1. KPbBi₂ (P4/mmm): r2SCAN+rVV10 net magnetic moment 0.00 μB per atom
2. Ba3Se4I2 (C2/c): r2SCAN+rVV10 net magnetic moment 0.00 μB per atom